DFT results

r²SCAN shifted to the HSE06 gap predicts that Eu7H12Br2 (P-6) has a refractive index at long wavelengths of 2.30, an electronic permittivity of 5.31, a refractive index at 589 nm of 2.70, a birefringence at long wavelengths of 0.035, a birefringence at 589 nm of 0.060 and an onset of direct absorption at 1 per μm of 2.40 eV.
r2SCAN gives Mg2CdTeSe2 (Cc) a mean distance from Te to its 4 nearest neighbours of 2.787 Å and a mean distance from Se to its 4 nearest neighbours of 2.618 Å.
r²SCAN+U gives the iron aluminum fluoride FeAlF6 (P-31c) a mean Bader charge (Fe) of 2.20 e, a mean Bader charge (Al) of 2.65 e and a mean Bader charge (F) of -0.81 e.
r²SCAN with HSE06 band edges gives Li on Zn's site in Ag2ZnSiSe4 (I-4) (in the growth that favours it most) a formation energy with Fermi level at valence band top (charge +1) of 1.25 eV, a formation energy with Fermi level at valence band top (charge 0) of 0.78 eV and a formation energy with Fermi level at valence band top (charge -1) of 0.96 eV.
HSE06 gives KGeBr3 (potassium germanium tribromide) (P21/m) a theoretical band gap of 3.80 eV.
r²SCAN+rVV10 gives the thorium protactinium plutonium selenide Th2PaPuSe4 (P2/m) a sizes of spin moments (with spin-orbit coupling, Pa) of 0.76 μB and a sizes of spin moments (with spin-orbit coupling, Pu) of 4.84 μB.
r²SCAN+U gives the barium strontium titanium fluoride BaSrTiF6 (P4/nmm) a magnetic moment of 0.00 μB per atom.
r²SCAN+rVV10 gives C18H7F5 (C2/c) an electron mass (at 4° from a) of 5.9 m_e and an electron mass (at 4° from the normal to the ab plane) of 16 m_e.
r²SCAN+rVV10 predicts that the (010) surface of Sr3Ge2As4 (P21/c) (ending in Sr2As over As) has a filled surface states above valence top of 0.12 eV and a tensile surface stress averaged over directions of 0.7 N/m.
PBEsol+DMFT predicts that the scandium manganese copper silicide Sc2MnCuSi4 (Amm2) has a largest lasting moment of a d shell in the paramagnet of 0.440 μB, a largest instantaneous moment of a d shell of 1.910 μB and a mass enhancement of the quasiparticles of 1.241.
r²SCAN+rVV10 with HSE06 band edges predicts that W on the Pa site (W_{Pa}) in potassium protactinium tin sulfide K3PaSn2S6 (C2/m) has a unpaired electrons (charge +1) of 0.00, a unpaired electrons (charge 0) of 1, a unpaired electrons (charge -1) of 2 and a unpaired electrons (charge -2) of 3.
r²SCAN+rVV10 gives a neutral O vacancy in BaSb2O4 (C2/m) (site 4i at 0.4 0 0.29, O-rich) a unrelaxed formation energy of 4.39 eV and a change of net moment of 0.0 μB.